First-principles data

Calculations on the (001) surface plane of MnPd<sub>5</sub>Cd<sub>2</sub> in C2/m, #12 with RPBE (remark: on (001), S next to Cd and Pd, H to Pd) yield an E<sub>ads</sub>(dissociated H<sub>2</sub>S, adjacent fragments, RPBE) of -0.28 eV.